Crystal	Space group	Case	Theory	Remark	Result
Ga2Ca3P4	C2/c	electrons	r²SCAN + spin-orbit coupling	-	S (600 K, doping 1e+18 cm⁻³) -711 uV/K; S (600 K, doping 1e+19 cm⁻³) -514 uV/K; S (600 K, doping 1e+20 cm⁻³) -322 uV/K; S (600 K, doping 1e+21 cm⁻³) -150 uV/K
Au3Ra4	C2/m	-	r²SCAN	-	imaginary dielectric function ε_2 (interband only) at 0.5 eV 34; imaginary dielectric function ε_2 (interband only) at 0.75 eV 28; imaginary dielectric function ε_2 (interband only) at 1 eV 22; imaginary dielectric function ε_2 (interband only) at 1.25 eV 19; imaginary dielectric function ε_2 (interband only) at 1.5 eV 21; imaginary dielectric function ε_2 (interband only) at 2 eV 9.0
Al3AuNi2	P4/mmm	-	r²SCAN	-	bulk elastic modulus 164 GPa
AlAg3Ca2Ge4	P-4m2	-	r²SCAN	-	Drude plasma energy ħΩ_p 4.63 eV; r.m.s. Fermi speed 8.32 ×10⁵ m/s; ρ·λ 20.5 ×10⁻¹⁶ Ω m²; smallest principal plasma frequency 1.50 eV; maximum plasma frequency 5.57 eV; resistivity–mean free path product along the best axis 14.4 ×10⁻¹⁶ Ω m²
CsBrF2	Pnnm	at 8 GPa	GGA-PBEsol	-	volume 19.2 Å³ per atom
Fe5Al4Si	P4/mmm	-	HSE	doubtful: the cell isn't fully relaxed	D(E) averaged from about 0.2 eV below to about 0.2 eV above E_F 0.290 states/eV per atom; spin polarization near the Fermi level -28.50 %; maximum local spin moment 2.997 Bohr magnetons
ErTbRb2Te4	P2/m	-	r²SCAN+rVV10	4f levels left out	computed electronic band gap 1.57 eV
BeLi2SiS4	Pc	-	r²SCAN+rVV10	-	net spin moment 0.00 μB per atom